BBe<sub>7</sub>Co<sub>4</sub>Ta<sub>3</sub> (Fm-3m, no. 225) by r2SCAN meta-GGA => volume of the unit cell (120 atoms) 1211 Å³
AgCaSb (F-43m, no. 216) by WC => unit-cell volume (12 atoms) 303.8 Å³
CaCu<sub>2</sub>Se<sub>4</sub>Sn (I-4, no. 82) by PBE+D3 => cell volume 416.6 Å³, number of atoms in the cell 16
ZrSnTe4 (P2/m) by optB88-vdW => volume of the conventional unit cell 202.6 Å³, number of formula units Z 1, volume per atom 33.77 Å³
As<sub>2</sub>Bi<sub>2</sub>Se<sub>3</sub> (R-3m, no. 166) by r2SCAN+D4 => unit-cell volume (hexagonal axes, 21 atoms) 564.7 Å³
Al4PAsSb2 (Ama2) by DFT-LDA => unit cell volume (32 atoms) 793.2 Å³, volume per atom 24.79 Å³
Co<sub>2</sub>Mg<sub>11</sub> (I-43m, no. 217) by DFT (PBEsol) => cell volume V 986.4 Å³, number of formula units Z 4
Np<sub>3</sub>Rb<sub>4</sub>S<sub>8</sub>Y (R-3m, no. 166) by r2SCAN+rVV10 => cell volume V (hexagonal axes) 1355 Å³, number of atoms in the cell 48
Zn2STe (R3m) by Stillinger-Weber (force field) => unit cell volume (hexagonal axes) 578.9 Å³, number of formula units Z 6
ZrNbAs (I4/mmm) by DFT (PBEsol) => unit-cell volume (Z = 4) 215.4 Å³, volume per atom 17.95 Å³
GaHF4 (Imma) by r2SCAN+rVV10 => unit cell volume 220.1 Å³, number of formula units Z 4, volume per atom 9.170 Å³
AlInGa4P4Sb2 (P1) by DFT (PBEsol) (remark: doubtful: it relaxed to a cell whose proportions differ from the given one's by over 8%) => unit cell volume 282.3 Å³, number of atoms in the cell 12, volume per atom 23.52 Å³